[SevenNet-0 (machine-learned potential)] TiN (P-62m): volume of the conventional unit cell (Z = 3) = 63.17 Å³
[PET-OMat-S (machine-learned potential)] IrCu₄Ag₄ (I4/mmm, No. 139): cell volume V (Z = 2) = 266.5 Å³